{"formula": "Sr5Bi2Te2S6", "sg": "P-3m1", "xc": "r2SCAN with spin–orbit coupling", "remark": "The undoped crystal's own electrons and holes change the coefficient by 10 μV/K or more up to 10¹⁸ per cm³ at 600 K and up to 10¹⁹ at 900 K, and the second set's often at heavier doping and lower temperature too. Those values, of which some even have their sign reversed, hang on the gap, and on giving electrons and holes the same relaxation time. r2SCAN usually makes a gap too narrow. HSE06 gives these bands a gap of 0.61 eV", "ratio of electrical conductivity to relaxation time at room temperature without doping [×10¹⁸ per Ω m s]": 0.00014, "ratio of electrical conductivity to relaxation time at 600 K without doping [×10¹⁸ per Ω m s]": 0.028, "ratio of electrical conductivity to relaxation time at 900 K without doping [×10¹⁸ per Ω m s]": 0.18}
{"formula": "SrCo4Ga8", "sg": "I4/mmm", "xc": "r²SCAN", "minimum Co–Co interatomic distance [Å]": 2.52, "nearest-neighbour bond length d(Co–Ga) [Å]": 2.53, "nearest-neighbour bond length d(Sr–Ga) [Å]": 3.02}
{"formula": "BiNi₂ScO₆", "sg": "R3", "xc": "r2SCAN+U", "m*_DOS (electrons) [m₀]": 0.53, "conduction band effective density of states N_c at room temperature [cm^-3]": 9.8e+18, "separation between the lowest conduction band and the next one of the same spin [eV]": 2.68, "energy separation to the opposite-spin conduction band minimum [eV]": 0.00, "effective mass of a hole (m*_h) [m₀]": 5.1, "valence-band density-of-states effective mass [m₀]": 13}
{"formula": "β-indium(II) selenide", "sg": "P6₃/mmc", "case": "T = 600 K", "xc": "r2SCAN+rVV10", "κ-weighted median phonon group velocity for transport along the least conductive direction [km s⁻¹]": 0.98, "median lifetime of heat-carrying phonons along the direction of lowest thermal conductivity [ps]": 42}
{"formula": "LaPd₂Ga₃", "sg": "P6/mmm", "xc": "GGA-PBEsol", "shear modulus G [GPa]": 52, "tensile modulus [GPa]": 136}
{"formula": "CsRa₃TaO₆", "sg": "R-3c", "xc": "r²SCAN", "net magnetization [μ_B/atom]": 0.00}
{"formula": "CaYbAg₂Bi₂", "sg": "P3m1", "xc": "r2SCAN+rVV10", "formation enthalpy [eV/atom]": -0.63}
{"formula": "MgBe3Ge4S8Cl8", "sg": "Cc", "xc": "r²SCAN", "shear modulus G [GPa]": 8, "tensile modulus [GPa]": 19}